First-principles data

We ran r²SCAN on an alpha-elemental iron(211) slab and found that its surface energy is 2.58 J m⁻². Measurements on Fe (α (bcc), Im-3m) find a mean surface energy of 2.2 J/m². When holes in Y2SnSe4 (space group C2/m) is calculated with r2SCAN + spin-orbit coupling (remark: The undoped crystal's own electrons and holes change the coefficient by 10 μV/K or more up to 10¹⁸ per cm³ at 900 K, and the second set's often at heavier doping and lower temperature too. Those values hang on the gap, and on giving electrons and holes the same relaxation time. r2SCAN usually makes a gap too narrow. HSE06 gives these bands a gap of 1.20 eV), the maximum power factor per unit relaxation time (PF/τ) at 300 K is 3.6 ×10¹⁰ W/(m K² s), the maximum power factor per unit relaxation time (PF/τ) at 600 K is 11 ×10¹⁰ W/(m K² s) and the maximum power factor per unit relaxation time (PF/τ) at 900 K is 21 ×10¹⁰ W/(m K² s). We ran GGA-PBEsol on AlGaNSb (space group Pmn21) and found that its theoretical density is 5.391 g/cm^3, its mean nearest-neighbour (NN) spacing is 2.110 Å, its a-axis lattice constant is 3.104 Å, its unit cell dimension b is 8.604 Å, its c is 5.362 Å and its mean bond length between the Sb site and its 4 nearest neighbours is 2.845 Å. When Pnma PtSi(011)/P63/mmc BaNiO3(10-10) is calculated with r2SCAN+rVV10 (remark: this method failed a lab check: work of separation), the work of separation is 2.29 J m⁻². When CuF3 (space group P6322) (at 600 K) is calculated with r²SCAN, the lattice thermal conductivity along the a axis within a single 100 nm grain is 4.4 W/(m·K), the single-grain lattice thermal conductivity κl (b axis, 100 nm grain) is 4.4 W/(m·K) and the c-axis lattice thermal conductivity of a single 100 nm grain is 7.8 W/(m·K). We ran MACE-MPA-0 (machine-learned potential) on Al3MgO (space group Pm-3m) (remark: without LO-TO splitting) and found that its top zone-centre optical mode is 298 cm⁻¹. When CaO9P3Rb (space group P-6c2) is calculated with r²SCAN, the me* is 0.54 m0. When In substituting for Ga in BaGa2GeMn (space group P2/m) (sublattice concentration 1/12) is calculated with DFT-LDA, the DOS within ~0.4 eV of EF is 0.412 states/eV per atom. We ran r²SCAN on Cu2Ge4TaTi (space group P4mm) and found that its shear modulus G is 88.4 GPa, its elastic modulus (E) is 220 GPa, its Poisson's ratio σ is 0.25, its theoretical density is 8.99 g/cm^3, its B is 143 GPa and its universal anisotropy factor AU is 0.27. We ran HSE06 + spin-orbit coupling on the AlAs/In0.4375Al0.5625As0.375P0.625 interface, pseudomorphic on GaAs(001) and found that its CBO (In0.4375Al0.5625As0.375P0.625 − AlAs) is 0.082 eV, its VBO (AlAs − In0.4375Al0.5625As0.375P0.625) is -0.035 eV, its calculated energy gap of AlAs is 1.971 eV and its calculated energy gap of In0.4375Al0.5625As0.375P0.625 is 2.019 eV. When AgInSTe (space group Cc) is calculated with r2SCAN+rVV10 and r2SCAN (remark: signs depend on the cell's orientation), the d11 coefficient is -2.4 pC/N, the d12 coefficient is 1.9 pC/N, the d13 coefficient is 0.8 pC/N, the d15 coefficient is -11.9 pC/N, the d24 coefficient is 11.5 pC/N and the d26 coefficient is 7.2 pC/N. When ordered Ba0.5Sr0.5Al2 (space group Imm2) is calculated with r²SCAN, the mean atomic volume is 26.3 Å^3/atom. When hafnium(IV) telluride (space group P63mc) is calculated with r2SCAN+rVV10, the calculated band gap including spin-orbit coupling is 0.00 eV. We ran r2SCAN + spin-orbit coupling on Br6GaK2Sb (space group R3) and found that its valence-band spin splitting is 0.00 meV, its spin-splitting coefficient αVB is 0.32 eV Å, its split-off gap in the conduction band is 0.45 eV, its energy separation of the spin-split conduction bands is 45 meV and its linear spin-splitting coefficient of the conduction band is 0.91 eV Å. We ran r²SCAN on C2FeMgO6 (space group R-3) and found that its mean atomic volume is 9.4 Å^3/atom. We ran r²SCAN on LaCOB (space group Cm) and found that its n for E ∥ (θ = 26° from z, φ = 180° from x) is 1.728, its index of refraction for b-polarized light is 1.750 and its n for E ∥ (θ = 64° from z, φ = 0° from x) is 1.762.